Simulation summary

Formula & Space group & Case & Method & Theoretical band gap [eV] \\
\hline
ZrMgTe2 & P63/mmc & under an applied pressure of 0.5 GPa & PBEsol & 0.2 \\
Li2TiF6 & P-31m & - & HSE06 & 7.0 \\
C9H19B10N & P-1 & - & r²SCAN+rVV10 & 4.3 \\
MoBaOF4 & Pbcm & - & HSE06 & 1.6 \\